MnPr$_2$BaS$_5$ (I4/mcm, #140) by r2SCAN (remark: 4f levels left out) => E_above_hull 0.0 meV per atom, calculated density 4.82 g/cm^3, M$_{tot}$ (excl. 4f) 0.00 μB per formula unit
SnPbSSe (010) surface (P2$_1$/m, #11), film thickness 4.2 Å by HSE12s => calculated energy band gap 1.94 eV